a-C:H (49 at.% H, ρ = 1.626 g/cm³) by r²SCAN+rVV10 (remark: a learned potential made the glass) → isotropic pressure 5.9 GPa
amorphous Si56C44 at 2.342 g/cm³ by r²SCAN+rVV10 (remark: a learned potential made the glass) → isotropic pressure -8.3 GPa